Computed values

amorphous SiO2/largely crystalline HfO2 with an oxide layer of 50% B and 50% Mo / r2SCAN meta-GGA (remark: a learned potential made the glass) / ΔVt -0.224 V / Δt (thickness added to the stack) 3.355 angstrom / ΔE per cation vs. crystalline oxide -0.076 eV
a-SiO2/a-HfO2 interface with Ac–Ta oxide interlayer (cation ratio 75:25) / r2SCAN meta-GGA (remark: a learned potential made the glass) / ΔVt -0.488 V / Δt (thickness added to the stack) 3.31 angstrom / ΔE per cation vs. crystalline oxide -0.589 eV